orthorhombic La₃Fe₂AlO₉ (space group Cmmm) / DFT (PBEsol) / volume of the unit cell (Z = 2): 330.4 Å³
NbTaSi4 (space group F222) / DFT (PBEsol) / volume of the unit cell: 345.6 Å³ / number of formula units Z: 4